Calculated properties

* tetragonal Al₂SiSe (No. 122), at a temperature of 300 K: r2SCAN 100 × F_cubic/F_harmonic at classical thermal displacements 18, percent of heat-carrying phonon scattering due to four-phonon processes 7, coherences' conductivity κ_C as a percentage of total lattice thermal conductivity 1
* rhombohedral Lu₃ScO₆ (No. 148), at a temperature of 300 K: r2SCAN 100 × F_cubic/F_harmonic at classical thermal displacements 14, percent of heat-carrying phonon scattering due to four-phonon processes 3, coherences' conductivity κ_C as a percentage of total lattice thermal conductivity 3
* cubic IrSn₂ (No. 225), at a temperature of 300 K: r2SCAN 100 × F_cubic/F_harmonic at classical thermal displacements 20, percent of heat-carrying phonon scattering due to four-phonon processes 8, coherences' conductivity κ_C as a percentage of total lattice thermal conductivity 2
* trigonal Ba₃Bi₂ (No. 164), at a temperature of 300 K: r²SCAN+rVV10 100 × F_cubic/F_harmonic at classical thermal displacements 21, percent of heat-carrying phonon scattering due to four-phonon processes 11, coherences' conductivity κ_C as a percentage of total lattice thermal conductivity 7
* NiV2O6 (C2/m), at 600 K: r²SCAN+U 100 × F_cubic/F_harmonic at classical thermal displacements 21, percent of heat-carrying phonon scattering due to four-phonon processes 15, coherences' conductivity κ_C as a percentage of total lattice thermal conductivity 23
* Na3B3O5(OH)2 (Pnma), at 300 K: r2SCAN 100 × F_cubic/F_harmonic at classical thermal displacements 15
* monoclinic Pb₂PdBr₆ (No. 14), at a temperature of 300 K: r²SCAN+rVV10 100 × F_cubic/F_harmonic at classical thermal displacements 23, percent of heat-carrying phonon scattering due to four-phonon processes 15, coherences' conductivity κ_C as a percentage of total lattice thermal conductivity 36
* monoclinic KEuPdO₃ (No. 12), at a temperature of 300 K: r2SCAN 100 × F_cubic/F_harmonic at classical thermal displacements 19, percent of heat-carrying phonon scattering due to four-phonon processes 11, coherences' conductivity κ_C as a percentage of total lattice thermal conductivity 8
* monoclinic AuRhS₂ (No. 15), at a temperature of 300 K: r2SCAN 100 × F_cubic/F_harmonic at classical thermal displacements 15, percent of heat-carrying phonon scattering due to four-phonon processes 13, coherences' conductivity κ_C as a percentage of total lattice thermal conductivity 1
* CdHPO3 (R-3), at 300 K: r2SCAN 100 × F_cubic/F_harmonic at classical thermal displacements 15, percent of heat-carrying phonon scattering due to four-phonon processes 14, coherences' conductivity κ_C as a percentage of total lattice thermal conductivity 19
* rhombohedral MgIn₂HfO₆ (No. 146), at a temperature of 600 K: r2SCAN 100 × F_cubic/F_harmonic at classical thermal displacements 22, percent of heat-carrying phonon scattering due to four-phonon processes 9, coherences' conductivity κ_C as a percentage of total lattice thermal conductivity 12
* rhombohedral KNiAsO₄ (No. 148), at a temperature of 300 K: r²SCAN+U 100 × F_cubic/F_harmonic at classical thermal displacements 17, percent of heat-carrying phonon scattering due to four-phonon processes 9, coherences' conductivity κ_C as a percentage of total lattice thermal conductivity 5
* Ba4Cu3ScO9 (Pm-3n), at 600 K: r2SCAN 100 × F_cubic/F_harmonic at classical thermal displacements 25, percent of heat-carrying phonon scattering due to four-phonon processes 8, coherences' conductivity κ_C as a percentage of total lattice thermal conductivity 22
* orthorhombic BaBiO₂I (No. 63), at a temperature of 300 K: r2SCAN 100 × F_cubic/F_harmonic at classical thermal displacements 18, percent of heat-carrying phonon scattering due to four-phonon processes 10, coherences' conductivity κ_C as a percentage of total lattice thermal conductivity 4
* trigonal K₂Al₂Sb₂O₇ (No. 164), at a temperature of 300 K: r2SCAN 100 × F_cubic/F_harmonic at classical thermal displacements 18
* Li6TeO6 (R-3), at 300 K: r2SCAN 100 × F_cubic/F_harmonic at classical thermal displacements 17, percent of heat-carrying phonon scattering due to four-phonon processes 23, coherences' conductivity κ_C as a percentage of total lattice thermal conductivity 17
* orthorhombic CdBeO₂ (No. 33), at a temperature of 300 K: r2SCAN 100 × F_cubic/F_harmonic at classical thermal displacements 16, percent of heat-carrying phonon scattering due to four-phonon processes 7, coherences' conductivity κ_C as a percentage of total lattice thermal conductivity 6
* orthorhombic BiMnSe₂Br (No. 62), at a temperature of 300 K: r²SCAN+rVV10 100 × F_cubic/F_harmonic at classical thermal displacements 19, percent of heat-carrying phonon scattering due to four-phonon processes 8, coherences' conductivity κ_C as a percentage of total lattice thermal conductivity 19
* trigonal LiCrS₂ (No. 164), at a temperature of 600 K: r2SCAN 100 × F_cubic/F_harmonic at classical thermal displacements 23, percent of heat-carrying phonon scattering due to four-phonon processes 24, coherences' conductivity κ_C as a percentage of total lattice thermal conductivity 7
* rhombohedral Y₃MoO₆ (No. 148), at a temperature of 300 K: r²SCAN+U 100 × F_cubic/F_harmonic at classical thermal displacements 15, percent of heat-carrying phonon scattering due to four-phonon processes 2, coherences' conductivity κ_C as a percentage of total lattice thermal conductivity 3
* MoO(P2O7) (C2/m), at 300 K: r²SCAN+rVV10 100 × F_cubic/F_harmonic at classical thermal displacements 13, percent of heat-carrying phonon scattering due to four-phonon processes 20, coherences' conductivity κ_C as a percentage of total lattice thermal conductivity 8
* monoclinic YBiO₄ (No. 13), at a temperature of 600 K: r2SCAN 100 × F_cubic/F_harmonic at classical thermal displacements 22, percent of heat-carrying phonon scattering due to four-phonon processes 12, coherences' conductivity κ_C as a percentage of total lattice thermal conductivity 25
* TaCr2 (Fd-3m), at 600 K: r2SCAN 100 × F_cubic/F_harmonic at classical thermal displacements 11, percent of heat-carrying phonon scattering due to four-phonon processes 4, coherences' conductivity κ_C as a percentage of total lattice thermal conductivity 1
* monoclinic palladium diselenide (No. 14), at a temperature of 600 K: r²SCAN+rVV10 100 × F_cubic/F_harmonic at classical thermal displacements 23, percent of heat-carrying phonon scattering due to four-phonon processes 22, coherences' conductivity κ_C as a percentage of total lattice thermal conductivity 2
* monoclinic TiV₂O₆ (No. 8), at a temperature of 300 K: r²SCAN+U 100 × F_cubic/F_harmonic at classical thermal displacements 15, percent of heat-carrying phonon scattering due to four-phonon processes 6, coherences' conductivity κ_C as a percentage of total lattice thermal conductivity 5
* orthorhombic Sc₂TeSe₂ (No. 71), at a temperature of 300 K: r²SCAN+rVV10 100 × F_cubic/F_harmonic at classical thermal displacements 19, percent of heat-carrying phonon scattering due to four-phonon processes 14, coherences' conductivity κ_C as a percentage of total lattice thermal conductivity 2
* monoclinic Pb₂YSbO₆ (No. 15), at a temperature of 300 K: r2SCAN 100 × F_cubic/F_harmonic at classical thermal displacements 15, percent of heat-carrying phonon scattering due to four-phonon processes 15, coherences' conductivity κ_C as a percentage of total lattice thermal conductivity 34
* monoclinic sodium orthoantimonate (No. 13), at a temperature of 600 K: r2SCAN 100 × F_cubic/F_harmonic at classical thermal displacements 24, percent of heat-carrying phonon scattering due to four-phonon processes 25, coherences' conductivity κ_C as a percentage of total lattice thermal conductivity 30
* tetragonal Pd(BF₄)F (No. 85), at a temperature of 300 K: r2SCAN 100 × F_cubic/F_harmonic at classical thermal displacements 17
* cubic CoInCr₄Se₈ (No. 216), at a temperature of 600 K: r2SCAN 100 × F_cubic/F_harmonic at classical thermal displacements 27, percent of heat-carrying phonon scattering due to four-phonon processes 16, coherences' conductivity κ_C as a percentage of total lattice thermal conductivity 23
* triclinic ordered NiGe₀.₁₂₅Si₀.₈₇₅ (No. 2), at a temperature of 600 K: r2SCAN 100 × F_cubic/F_harmonic at classical thermal displacements 25, percent of heat-carrying phonon scattering due to four-phonon processes 5
* CaZnOS (Cmc21), at 600 K: r2SCAN 100 × F_cubic/F_harmonic at classical thermal displacements 30, percent of heat-carrying phonon scattering due to four-phonon processes 11, coherences' conductivity κ_C as a percentage of total lattice thermal conductivity 7